{"formula": "HfNiC", "sg": "P-62m", "xc": "r²SCAN", "plasma frequency [eV]": 1.67, "rms Fermi velocity [×10⁵ m/s]": 3.36, "resistivity times mean free path [×10⁻¹⁶ Ω m²]": 66.1, "lowest plasma frequency [eV]": 1.30, "highest plasma frequency [eV]": 2.23, "resistivity times mean free path along best axis [×10⁻¹⁶ Ω m²]": 43.1}
{"formula": "baddeleyite (zirconia)", "case": "C-for-O substitution complexed with a Mg-for-Zr substitution (CO–MgZr)", "xc": "HSE", "metastable transition level above valence band (-2/-3) [eV]": 3.98, "metastable transition level below conduction band (-2/-3) [eV]": 1.23, "metastable transition level above valence band (-3/-4) [eV]": 3.47, "metastable transition level below conduction band (-3/-4) [eV]": 1.74}
{"formula": "Pb2MnSbO8", "sg": "C2/m", "xc": "r²SCAN", "states at Fermi level with spin-orbit coupling [per eV per atom]": 0.07}
{"formula": "La3AtO7", "sg": "Cmcm", "xc": "r2SCAN + spin-orbit coupling", "valence spin splitting [meV]": 0.00, "valence spin splitting coefficient α [eV Å]": 0.00, "conduction spin splitting [meV]": 0.00, "conduction spin splitting coefficient α [eV Å]": 0.00}
{"formula": "ordered MgS0.2Se0.8", "sg": "I4/mmm", "xc": "BEEF-vdW", "theoretical band gap [eV]": 2.05}
{"formula": "amorphous tantalum titanium zirconium oxide (Ti/(Ta+Ti+Zr) = 0.33, Zr/(Ta+Ti+Zr) = 0.28)", "xc": "r2SCAN+rVV10", "remark": "a learned potential made the glass", "density [g/cm³]": 6.16}
{"formula": "Na2CuP4O12", "sg": "C2/c", "xc": "r2SCAN+U", "formation energy [eV/atom]": -2.31}
{"formula": "Sr2CrZrO6", "sg": "I4/m", "xc": "r2SCAN+U", "energy above hull [meV/atom]": 25, "density [g/cm³]": 5.51}
{"formula": "Ca2MnRh3", "sg": "R-3m", "case": "neutral Rh-on-Mn antisite defect (RhMn), relative to the pure elements, supercell of 36 atoms", "xc": "MACE-MPA-0 (machine-learned potential)", "formation energy [eV]": -0.34}
{"formula": "LaNi2ZnAl4(001) surface", "sg": "Immm", "case": "non-spin-polarized", "xc": "r²SCAN", "surface energy [J/m2]": 1.54}
{"formula": "La3BO3N2", "sg": "Pnma", "case": "N vacancy (VN), 4c site (0.24, 0.25, 0.3)", "xc": "r2SCAN with HSE06 band edges", "remark": "further charges may be stable", "transition level above valence band (+3/+2) [eV]": 1.30, "transition level below conduction band (+3/+2) [eV]": 0.85, "transition level above valence band (+2/+1) [eV]": 1.43, "transition level below conduction band (+2/+1) [eV]": 0.72}
{"formula": "Rb2LiVO4", "sg": "Cmc21", "case": "holes", "xc": "r2SCAN + spin-orbit coupling", "remark": "The holes are so heavy that they may hop rather than move in bands, which the calculation assumes", "Seebeck coefficient at 600 K (doping 1e+18 per cm³) [μV/K]": 805, "Seebeck coefficient at 600 K (doping 1e+19 per cm³) [μV/K]": 607, "Seebeck coefficient at 600 K (doping 1e+20 per cm³) [μV/K]": 408, "Seebeck coefficient at 600 K (doping 1e+21 per cm³) [μV/K]": 211}
{"formula": "Pt3TeS2Se3", "sg": "Cm", "case": "-3% [010] uniaxial strain", "xc": "r2SCAN+D3(BJ)", "lowest optical phonon at the zone centre (negative if imaginary) [cm⁻¹]": 66.50}
{"formula": "TiCrMnC", "sg": "P4/mmm", "xc": "r²SCAN", "density [g/cm³]": 5.78, "energy above competing phases [meV/atom]": 22, "cohesive energy [eV/atom]": 5.22, "states at Fermi level [per eV per atom]": 0.40}
{"formula": "C5H6O6U", "sg": "P21/c", "case": "(10-1) surface, ending in half a plane of O over H (out of HCO2), O (out of UH2C3O2), half a plane of H, UH2C3O (out of UH2C3O2), CO, CO2 (out of HCO2), H, half a plane of O and H, from the bulk band edges", "xc": "HSE", "surface ionization energy [eV]": 8.68}
{"formula": "Hf4C2TeSe", "sg": "P-6m2", "xc": "HSE", "density of states within about 0.2 eV of the Fermi level [states/eV per atom]": 0.168}